Q: What does r²SCAN give for rhombohedral Ho3Mg2Sb4 (R-3m)?
A: The heat of formation is -1.0 eV atom⁻¹.

Task: estimate the r²SCAN result for rhombohedral Co9H2Ni (R-3m).
Answer: mass density 8.73 g/cc, energy above the lowest-energy combination of other phases 32 meV atom⁻¹, energy of cohesion 4.30 eV atom⁻¹ and density of states at the Fermi energy 0.57 per eV per atom

Q: What does r2SCAN+rVV10 give for orthorhombic CrH5N2 (Cmcm)?
A: The mass density is 1.92 g/cc, the energy above the lowest-energy combination of other phases is 46 meV atom⁻¹ and the energy of cohesion is 3.50 eV atom⁻¹.

Q: What does r2SCAN+rVV10 give for trigonal CdI6Pb2 (P-3m1)?
A: The mass density is 5.96 g/cc, the energy above the lowest-energy combination of other phases is 12 meV atom⁻¹ and the energy of cohesion is 2.52 eV atom⁻¹.

Task: estimate the r²SCAN result for an isolated sheet of MoS2 (bilayer, 180° twist, S on top of S).
Answer: calculated smallest valence-to-conduction band gap at the same k-point 1.908 eV

Q: What does PET-OMat-S (machine-learned potential) give for potarite (HgPd) (P4/mmm)?
A: The elastic stiffness coefficient c44 is 45.48 GPa, the Poisson's ratio (Hill) is 0.371, the isotropic aggregate VP is 3.320 km/s, the aggregate shear-wave velocity VS is 1.502 km/s and the θD from elastic constants is 192.1 K.

Task: estimate the r2SCAN+rVV10 result for Rb2Ac3AsS4 (P63/mmc) (remark: the crystal is unstable).
Answer: ΔE_rxn for S(s) loss 3.11 eV per S atom

Task: estimate the r²SCAN result for tetragonal Mn2Na2OS2 (I4/mmm).
Answer: mass density 3.29 g/cc, energy above the lowest-energy combination of other phases 24 meV atom⁻¹ and energy of cohesion 3.91 eV atom⁻¹